2H-tungsten ditelluride; G0W0@r²SCAN, with spin-orbit coupling where it matters, averaged at 300 K, over all directions; G0W0 avg. electron mass m*: 0.53 mₑ
germanium selenide (space group Pmn21), start: r²SCAN, carriers: electrons; G0W0@r²SCAN, with spin-orbit coupling where it matters, averaged at 300 K, over all directions; G0W0 avg. electron mass m*: 0.25 mₑ